Calculated properties

When RaSrNBr (R3̄m, no. 166) is calculated with r²SCAN+rVV10, the ΔEf is -1.42 eV atom⁻¹.